compound  symmetry  functional  result
Ag3ScIn2Te6  C2  r²SCAN  volume of the unit cell (24 atoms) 816.3 Å³
trigonal Ga2ZnPt2  P-3m1  r2SCAN+rVV10  unit cell volume (Z = 1) 79.85 Å³